Compound, Space group, System, experiment, Functional, Remark, Result
Ag5Al7, "Pmm2, #25", -, -, r²SCAN, -, spectral width of the hyperbolic regime 0.00 eV; average imaginary part of the interband relative permittivity (800–2500 nm) 86
ε-VO(PO4), "Cc, #9", at 600 K, -, r²SCAN, -, phonon frequency below which 50% of the heat is carried 76 cm^-1; phonon frequency below which 90% of the heat is carried 379 cm^-1
FePt5Ag2, "I4/mmm, #139", -, -, r²SCAN, -, magnitude of the Fe spin magnetic moment with spin-orbit coupling 3.52 μB; total spin moment M_spin with spin–orbit coupling (SOC) 4.94 μB per formula unit
ZnGaAlTe4, "I-4, #82", -, -, r2SCAN+rVV10, -, constant-volume specific heat capacity at 298 K 0.246 kJ/(kg K)
(100)-oriented Cs2NiPo2 surface, "Immm, #71", 7.9 Å film, -, HSE, -, surface ionization energy 2.47 eV
MnNi5Ge, "P4/mmm, #123", -, -, r²SCAN, -, distance between the nearest nickel and germanium atoms 2.35 Å; distance between the nearest manganese and nickel atoms 2.51 Å; Ni–Ni nearest-neighbor distance 2.51 Å
rhombohedral DyOF, -, -, -, r²SCAN, -, √⟨u²⟩ per Cartesian component for Dy at 298 K 0.062 Å; √⟨u²⟩ per Cartesian component for O at 298 K 0.072 Å; √⟨u²⟩ per Cartesian component for F at 298 K 0.086 Å
amorphous Si21Sb13Te66, -, -, -, r2SCAN+rVV10, a learned potential made the glass, phonon heat capacity C_v(500 K) in the harmonic approximation 0.230 kJ/(kg K); phonon heat capacity C_v(600 K) in the harmonic approximation 0.232 kJ/(kg K)
TiPd2, "I4/mmm, #139", "Cd substitutional on Ti, 20% Cd", -, r²SCAN, -, length of lattice vector a 3.244 Å; c-axis lattice parameter 8.826 Å; average nearest-neighbor distance at the 14-coordinate dopant site 2.940 Å; volume change per atom 1.706 %
ZrIr3(100) [Pm-3m]/YN(100) [Fm-3m] stack, -, -, -, r2SCAN+rVV10, this method failed a lab check: work of separation, ideal work of separation 2.50 J m-2
BaAl2Sb2O7, R32, at 300 K, -, r²SCAN, -, phonon frequency below which 50% of the heat is carried 46 cm^-1; phonon frequency below which 90% of the heat is carried 133 cm^-1
La2Au3Al4Si2, "Cmmm, #65", -, -, r²SCAN, -, electronic DOS at the Fermi energy 0.34 per eV per atom
P63/mmc WB2(10-12) on Fm-3m VN(100), -, -, -, r2SCAN+rVV10, -, ideal work of separation 2.59 J m-2; shortest film–substrate distance 1.98 Å; contact potential difference Φ(film) − Φ(substrate) 0.993 eV
Ta2IrSe6, "C2/m, #12", -, -, r2SCAN+rVV10, -, elastic stiffness constant C11 45.3 GPa; elastic stiffness constant C12 21.4 GPa; elastic stiffness constant C13 40.6 GPa; elastic stiffness constant C22 144 GPa; elastic stiffness constant C23 23.8 GPa; elastic stiffness constant C33 69.5 GPa
alpha-CrF4, -, -, CrF4 (amorphous): density = 2.89 g/cm³, r2SCAN+U+rVV10, -, rigidity modulus 26.9 GPa; Young modulus 64.4 GPa; Poisson's ratio 0.20; ρ 3.57 g/cm3; bulk modulus (K) 22.5 GPa; universal anisotropy 5.6
nadorite (PbSbO2Cl), -, -, -, GW (G0W0@r2SCAN), -, theoretical minimum direct energy gap 3.38 eV; quasiparticle renormalization factor Z at the VBM 0.78; quasiparticle renormalization factor Z at the CBM 0.83; bandgap calculated with spin–orbit coupling (SOC) 3.22 eV; theoretical minimum vertical band gap in the presence of SOC 3.22 eV
melilite-type Sr2ZnGe2OS6, -, at 300 K, -, r²SCAN, -, "κ_L along a 2.0 W/m-K; κ_L,b 2.0 W/m-K; lattice part of the thermal conductivity along c 1.9 W/m-K"
Ti5Ga2Al, "I4/mmm, #139", -, -, r²SCAN, -, interband contribution to ε_2 at 0.5 eV 55; interband contribution to ε_2 at 0.75 eV 59; interband contribution to ε_2 at 1 eV 54; interband contribution to ε_2 at 1.25 eV 28; interband contribution to ε_2 at 1.5 eV 26; interband contribution to ε_2 at 2 eV 18
LaIr3Pd2, "P6/mmm, #191", -, -, r²SCAN, "metallic, and in good metals electrons carry most of the heat", Pugh ratio (K/G) 2.54; longitudinal acoustic velocity 4.67 km/s; v_t 2.37 km/s; average speed of sound 2.66 km/s; θ_D 303 K; minimum lattice thermal conductivity κ_min 0.77 W/m-K
K2SnCl6, "P21/c, #14", hole transport, -, HSE06 with spin–orbit coupling, -, Seebeck coefficient at 900 K and a carrier concentration of 1e+18 cm⁻³ 841 μV K⁻¹; Seebeck coefficient at 900 K and a carrier concentration of 1e+19 cm⁻³ 643 μV K⁻¹; Seebeck coefficient at 900 K and a carrier concentration of 1e+20 cm⁻³ 444 μV K⁻¹; Seebeck coefficient at 900 K and a carrier concentration of 1e+21 cm⁻³ 248 μV K⁻¹
Fe2TiIn, "P4/mmm, #123", -, -, r²SCAN, -, CIELAB lightness L* 76; a* value 3; color parameter b* 5; chroma C* 6
CoPd3, "I4/mmm, #139", -, -, r²SCAN, -, cobalt 3d occupation number per atom 7.5; DOS-weighted average of E − E_F over occupied Co 3d states -2.89 eV; palladium 4d occupation number per atom 9.3; DOS-weighted average of E − E_F over occupied Pd 4d states -2.83 eV
Ba2YTi3O8, "P4/mmm, #123", -, -, r2SCAN+U, -, barium 5p occupation number per atom 5.9; DOS-weighted average of E − E_F over occupied Ba 5p states -13.70 eV; yttrium 4d occupation number per atom 1.4; DOS-weighted average of E − E_F over occupied Y 4d states -5.10 eV; titanium 3d occupation number per atom 2.2; DOS-weighted average of E − E_F over occupied Ti 3d states -4.55 eV
La2NiPuO8, "P-1, #2", -, -, r2SCAN+U, -, electron mass 19° off the ab-plane normal 0.98 m₀; electron effective mass at 17° from [1−10] 2.0 m₀; electron effective mass at 17° from [110] 3.2 m₀